formula & symmetry & method & result \\
\hline
Ag5 Cl2 P1 Se4 & Amm2 & r²SCAN & energy above hull 0.0 meV/atom; cohesive energy 2.88 eV/atom; density 5.61 g/cm³ \\
Ni1 Pd1 Sn1 Ti1 & F-43m & r2SCAN+rVV10 & density of states within about 0.2 eV of the Fermi level 0.596 states/eV per atom; mean Fermi velocity 3.486 10⁵ m/s \\
silver chromium diselenide (AgCrSe2) & P63/mmc & r2SCAN shifted to the HSE06 gap & refractive index at 589 nm (across c) 3.50; refractive index at 589 nm (along c) 3.66 \\
Immm Sr2PdO3(101) on P63/mmc MoSe2(0001) & - & r2SCAN+rVV10 & work of separation 0.523 J/m²; shortest distance across 3.05 Å; interface dipole -1.96 eV \\